First-principles data

CsThBS₄ (P2₁/m)
functional: r²SCAN+rVV10
n(S 3p) per atom summed over filled states: 4.5
occupied S 3p band centre relative to the VBM: -2.07 eV

Ag₂Au₂Bi (C2/m)
functional: r2SCAN
n(Ag 4d) per atom summed over filled states: 9.9
occupied Ag 4d band center relative to the Fermi level: -4.75 eV
n(Au 5d) per atom summed over filled states: 9.8
occupied Au 5d band center relative to the Fermi level: -4.36 eV
n(Bi 6s) per atom summed over filled states: 1.9
occupied Bi 6s band center relative to the Fermi level: -11.08 eV

Sr₂Pt₄Zn₃In (P4̄m2)
functional: r2SCAN
n(In 5p) per atom summed over filled states: 2.4
occupied In 5p band center relative to the Fermi level: -3.45 eV

Zr2Cu2Zn (P4/mbm)
functional: r2SCAN
n(Zr 4d) per atom summed over filled states: 3.3
occupied Zr 4d band center relative to the Fermi level: -1.97 eV
n(Cu 3d) per atom summed over filled states: 9.6
occupied Cu 3d band center relative to the Fermi level: -3.74 eV
n(Zn 3d) per atom summed over filled states: 9.9
occupied Zn 3d band center relative to the Fermi level: -6.95 eV

LaIrF₆ (P3̄1c)
functional: r2SCAN
n(F 2p) per atom summed over filled states: 5.5
occupied F 2p band centre relative to the VBM: -5.04 eV

MgGe₃Br₈ (R3̄m)
functional: r²SCAN+rVV10
n(Ge 4s) per atom summed over filled states: 2.0
occupied Ge 4s band centre relative to the VBM: -6.08 eV
n(Ge 4p) per atom summed over filled states: 1.6
n(Br 4p) per atom summed over filled states: 5.4
occupied Br 4p band centre relative to the VBM: -2.42 eV

Ca₂MgZn₂ (C2/c)
functional: r2SCAN
n(Zn 3d) per atom summed over filled states: 10
occupied Zn 3d band center relative to the Fermi level: -7.30 eV

CuAlOTe (P4/nmm)
functional: r2SCAN
n(Te 5s) per atom summed over filled states: 1.8
occupied Te 5s band center relative to the Fermi level: -11.97 eV
n(Te 5p) per atom summed over filled states: 4.4
occupied Te 5p band center relative to the Fermi level: -3.74 eV

C₁₂H₁₄FeN₄O₆ (P1̄)
functional: r²SCAN+rVV10
n(Fe 3d) per atom summed over filled states: 6.1
occupied Fe 3d band centre relative to the VBM: -3.38 eV
n(C 2p) per atom summed over filled states: 2.4
occupied C 2p band centre relative to the VBM: -6.72 eV
n(O 2p) per atom summed over filled states: 4.8
occupied O 2p band centre relative to the VBM: -5.49 eV

URhSi (Pnma)
functional: r2SCAN
n(U 6d) per atom summed over filled states: 2.8
occupied U 6d band center relative to the Fermi level: -2.92 eV
n(U 5f) per atom summed over filled states: 2.9
occupied U 5f band center relative to the Fermi level: -0.64 eV
n(Rh 4d) per atom summed over filled states: 8.2
occupied Rh 4d band center relative to the Fermi level: -3.23 eV

AgPd₅Se₈ (F4̄3m)
functional: r2SCAN
n(Ag 4d) per atom summed over filled states: 9.7
occupied Ag 4d band center relative to the Fermi level: -4.46 eV
n(Pd 4d) per atom summed over filled states: 8.8
occupied Pd 4d band center relative to the Fermi level: -3.76 eV
n(Se 4p) per atom summed over filled states: 4.4
occupied Se 4p band center relative to the Fermi level: -3.77 eV

Ag₃MgCl₈ (C2/m)
functional: r²SCAN+rVV10
n(Ag 4d) per atom summed over filled states: 9.5
occupied Ag 4d band center relative to the Fermi level: -3.55 eV
n(Cl 3p) per atom summed over filled states: 5.5
occupied Cl 3p band center relative to the Fermi level: -2.76 eV

Nb₁₂PtIn₃ (Pmmm)
functional: r2SCAN
n(In 5p) per atom summed over filled states: 2.3
occupied In 5p band center relative to the Fermi level: -2.68 eV

Ag2Cu(NO3)4 (P-1)
functional: r2SCAN
n(Ag 4d) per atom summed over filled states: 9.9
occupied Ag 4d band centre relative to the VBM: -1.33 eV
n(Cu 3d) per atom summed over filled states: 9.3
occupied Cu 3d band centre relative to the VBM: -2.35 eV
n(N 2p) per atom summed over filled states: 1.8
occupied N 2p band centre relative to the VBM: -8.72 eV

MnSb₂F₁₂ (P1̄)
functional: r²SCAN+U+rVV10
n(F 2p) per atom summed over filled states: 5.6
occupied F 2p band centre relative to the VBM: -3.55 eV

VWF6 (R-3)
functional: r²SCAN+U
n(V 3d) per atom summed over filled states: 3.3
occupied V 3d band centre relative to the VBM: -0.95 eV
n(W 5d) per atom summed over filled states: 3.4
occupied W 5d band centre relative to the VBM: -5.00 eV
n(F 2p) per atom summed over filled states: 5.6
occupied F 2p band centre relative to the VBM: -6.51 eV

La₂AuAlSe₅ (Cmc2₁)
functional: r²SCAN+rVV10
n(La 5d) per atom summed over filled states: 1.8
n(La 4f) per atom summed over filled states: 0.2
occupied La 4f band centre relative to the VBM: -1.58 eV
n(Au 5d) per atom summed over filled states: 9.6
occupied Au 5d band centre relative to the VBM: -3.67 eV
n(Al 3p) per atom summed over filled states: 1.7

CsAu₂SbSe₄ (I222)
functional: r²SCAN+rVV10
n(Sb 5p) per atom summed over filled states: 2.6
n(Se 4p) per atom summed over filled states: 4.6
occupied Se 4p band centre relative to the VBM: -2.47 eV

LaIr2Ga2 (P4/nmm)
functional: r2SCAN
n(Ga 4s) per atom summed over filled states: 1.1
occupied Ga 4s band center relative to the Fermi level: -7.07 eV
n(Ga 4p) per atom summed over filled states: 2.1
occupied Ga 4p band center relative to the Fermi level: -3.45 eV

Cu₅SiSb (P4/mmm)
functional: r2SCAN
n(Cu 3d) per atom summed over filled states: 9.8
occupied Cu 3d band center relative to the Fermi level: -3.51 eV
n(Si 3p) per atom summed over filled states: 3.6
occupied Si 3p band center relative to the Fermi level: -4.12 eV
n(Sb 5s) per atom summed over filled states: 1.7
occupied Sb 5s band center relative to the Fermi level: -10.30 eV

MnCrTe3 (R-3)
functional: r²SCAN+rVV10
n(Te 5p) per atom summed over filled states: 4.5
occupied Te 5p band center relative to the Fermi level: -2.91 eV

ZnGaAl (C2/m)
functional: r2SCAN
n(Zn 3d) per atom summed over filled states: 9.9
occupied Zn 3d band center relative to the Fermi level: -7.86 eV
n(Ga 4s) per atom summed over filled states: 1.3
occupied Ga 4s band center relative to the Fermi level: -6.05 eV
n(Ga 4p) per atom summed over filled states: 2.4
occupied Ga 4p band center relative to the Fermi level: -3.93 eV

MgPdAu₂ (P4/mmm)
functional: r2SCAN
n(Pd 4d) per atom summed over filled states: 9.5
occupied Pd 4d band center relative to the Fermi level: -2.84 eV
n(Au 5d) per atom summed over filled states: 9.8
occupied Au 5d band center relative to the Fermi level: -4.88 eV

RbTlB₂Cl₈ (P3̄)
functional: r²SCAN+rVV10
n(Cl 3p) per atom summed over filled states: 5.3
occupied Cl 3p band centre relative to the VBM: -1.61 eV

K3FeAs2O6 (P-3m1)
functional: r²SCAN+U
n(K 3p) per atom summed over filled states: 6.0
occupied K 3p band centre relative to the VBM: -12.41 eV
n(Fe 3d) per atom summed over filled states: 5.6
occupied Fe 3d band centre relative to the VBM: -6.43 eV
n(As 4s) per atom summed over filled states: 1.2
occupied As 4s band centre relative to the VBM: -7.44 eV

Zr₆Sb₂N (C2/m)
functional: r2SCAN
n(Zr 4d) per atom summed over filled states: 3.1
occupied Zr 4d band center relative to the Fermi level: -1.91 eV
n(Sb 5s) per atom summed over filled states: 1.4
occupied Sb 5s band center relative to the Fermi level: -10.39 eV
n(Sb 5p) per atom summed over filled states: 3.6
occupied Sb 5p band center relative to the Fermi level: -3.74 eV

Ti2ZnO (Cmcm)
functional: r2SCAN
n(Ti 3d) per atom summed over filled states: 2.9
occupied Ti 3d band center relative to the Fermi level: -2.02 eV
n(Zn 3d) per atom summed over filled states: 9.9
occupied Zn 3d band center relative to the Fermi level: -7.36 eV
n(O 2p) per atom summed over filled states: 4.9
occupied O 2p band center relative to the Fermi level: -7.61 eV

Hf6CrIn2 (P-62m)
functional: r2SCAN
n(In 5p) per atom summed over filled states: 2.5
occupied In 5p band center relative to the Fermi level: -2.37 eV

CsCuHfSe₂S (Cmcm)
functional: r²SCAN+rVV10
n(Cs 5p) per atom summed over filled states: 6.0
occupied Cs 5p band centre relative to the VBM: -8.92 eV
n(Cu 3d) per atom summed over filled states: 9.7
occupied Cu 3d band centre relative to the VBM: -2.41 eV
n(Hf 5d) per atom summed over filled states: 2.7
n(Se 4p) per atom summed over filled states: 4.8

Sr₂Ni₃CuSb₄ (P4̄m2)
functional: r2SCAN
n(Ni 3d) per atom summed over filled states: 9.0
occupied Ni 3d band center relative to the Fermi level: -1.76 eV
n(Cu 3d) per atom summed over filled states: 9.8
occupied Cu 3d band center relative to the Fermi level: -3.15 eV
n(Sb 5s) per atom summed over filled states: 1.7
occupied Sb 5s band center relative to the Fermi level: -9.78 eV

SrPt₂Au₁₀ (Fmmm)
functional: r2SCAN
n(Pt 5d) per atom summed over filled states: 9.2
occupied Pt 5d band center relative to the Fermi level: -2.74 eV
n(Au 5d) per atom summed over filled states: 9.8
occupied Au 5d band center relative to the Fermi level: -4.16 eV

ScCuGa (P6̄2m)
functional: r2SCAN
n(Ga 4p) per atom summed over filled states: 2.7
occupied Ga 4p band center relative to the Fermi level: -2.81 eV